Calculated properties

HfTi2Ge3F18 (space group P-1)
functional: DFT-r2SCAN
unit cell volume (Z = 2): 849.1 Å³

SnSe3 (space group Pnma)
functional: r²SCAN+rVV10
cell volume (16 atoms): 454.2 Å³